Computed values

crystalline Al3V/HfO2, with 4.5 interfacial O atoms per nm² by r2SCAN with HSE06 band edges (remark: a learned potential made the glass; doubtful) => barrier height ΦBp 4.417 eV
Cu3Lu on amorphous ZrO2 by r2SCAN with HSE06 band edges (remark: a learned potential made the glass; doubtful) => barrier height ΦBp 4.184 eV
BeSi3/ZrO2 by r2SCAN with HSE06 band edges (remark: a learned potential made the glass; doubtful) => barrier height ΦBp 4.16 eV
Co3Mn/ZrO2 by r2SCAN with HSE06 band edges (remark: a learned potential made the glass; doubtful) => barrier height ΦBp 3.566 eV
NiSi2(111) contact to single-layer Bi2Se3 by r2SCAN+rVV10 with HSE06 band edges (remark: this method failed a lab check: a barrier's change between two contacts, against spectra) => barrier height ΦBp 1.746 eV
W3Tc/SiO2 by r2SCAN with HSE06 band edges (remark: a learned potential made the glass; doubtful) => barrier height ΦBp 4.934 eV
crystalline Ti3Hf/ZrO2, with 7 interfacial O atoms per nm² by r2SCAN with HSE06 band edges (remark: a learned potential made the glass; doubtful) => barrier height ΦBp 4.328 eV
crystalline Nb3Pb on amorphous HfO2 with 4.5 O/nm² between them by r2SCAN with HSE06 band edges (remark: a learned potential made the glass; doubtful) => barrier height ΦBp 3.828 eV